Simulation summary

* Ba2AgZn2 (space group C2/m): r2SCAN meta-GGA field gradient Vzz (Ag) 10.0 ×10²¹ V/m², field gradient's asymmetry (Ag) 0.14
* BiSb5Se6Te3 (space group P1), neutral Se vacancy (site 4 of 6), relative to the pure elements, supercell of 30 atoms: HSE06+D3(BJ) (remark: doubtful: it includes the strain energy of another functional's geometry) defect formation energy 1.94 eV
* BaMgRh2N2 (space group P4/mmm): PBEsol+DMFT largest lasting moment of a d shell in the paramagnet 0.075 μB, largest instantaneous moment of a d shell 1.213 μB, mass enhancement of the quasiparticles 1.099
* Na3ScSb2Se6 (space group C2/m): r²SCAN+rVV10 shifted to the HSE06 gap refractive index at 589 nm (perpendicular to the ab plane) 3.21, refractive index at 589 nm (along a) 4.75, refractive index at 589 nm (along b) 4.77
* Li2CaNpCl8 (space group P-1): r²SCAN+rVV10 electron density of states mass 10 m_e, effective density of conduction states at 300 K 8.1e+20 per cm³, distance to the next conduction band of its spin 0.03 eV, distance to the conduction bottom of the other spin 0.56 eV, hole mass 28 m_e, hole density of states mass 9.0 m_e
* HfTe5 (space group Cm): r²SCAN+rVV10 and r²SCAN elastic constant (C44) 11.6 GPa, elastic constant (C55) 4.6 GPa, elastic constant (C66) 28.2 GPa, elastic constant (C15) 1.4 GPa, elastic constant (C25) 0.1 GPa, elastic constant (C35) 1.0 GPa
* Ca2SiB2O7 (space group P-421m), interstitial O: HSE06 hybrid DFT transition level above valence band (+2/+1) 0.41 eV, transition level below conduction band (+2/+1) 7.31 eV, transition level above valence band (+1/0) 0.93 eV, transition level below conduction band (+1/0) 6.79 eV, transition level above valence band (0/-1) 2.52 eV, transition level below conduction band (0/-1) 5.20 eV
* ZrSe2 (space group P21/m), T = 300 K: r2SCAN meta-GGA frequency below which heat is carried (50%) 54 cm-1, frequency below which heat is carried (90%) 135 cm-1
* Re3H (space group R-3c), gap: HSE06: r²SCAN, with independent particles thickness for an optical density of 3 at 193 nm 34 nm, film's refractive index n at 193 nm 1.46, film's extinction coefficient k at 193 nm 3.11
* Ca5MoN5 (space group Pbcm), (001) surface, ending in half a plane of Ca over N, Ca2MoN3, N and 3 Ca: r2SCAN meta-GGA tensile surface stress averaged over directions 0.5 N/m
* Ba6GaBr5 (space group C2/m): r²SCAN+rVV10 colour CIELAB (L*) 60, colour CIELAB (a*) 3, colour CIELAB (b*) 23, colour CIELAB (C*) 23
* Sr4SbTe3 (space group Pm-3m), Bi substituting for Sb, 1 in 4: AM05 density of states within about 0.4 eV of the Fermi level 0.511 states/eV per atom
* Hf2MoC3 (space group P-3m1): r2SCAN meta-GGA shear modulus 207 GPa, Young's modulus 499 GPa, Poisson ratio 0.20, density 11.6 g/cm³, hydrostatic bulk modulus 280 GPa, universal anisotropy index 0.06
* Mg3STe2 (space group P-3m1), biaxially strained by -1% in the (10-10) plane: DFT (PBEsol) (remark: without LO-TO splitting) top optical phonon 306 cm-1
* Y2GeTaN5 (space group Cmc21): r²SCAN + spin-orbit coupling (remark: The undoped crystal's own electrons and holes change the coefficient by 10 μV/K or more up to 10¹⁸ per cm³ at 600 K and up to 10¹⁹ at 900 K, and the second set's often at heavier doping and lower temperature too. Those values, of which some even have their sign reversed, hang on the gap, and on giving electrons and holes the same relaxation time. r2SCAN usually makes a gap too narrow. HSE06 gives these bands a gap of 1.14 eV) undoped Seebeck coefficient (300 K) -397 μV/K, undoped Seebeck coefficient (600 K) -243 μV/K, undoped Seebeck coefficient (900 K) -203 μV/K
* Mg3CrO6 (space group R3): PBEsol+DMFT largest lasting moment of a d shell in the paramagnet 0.018 μB, largest instantaneous moment of a d shell 1.710 μB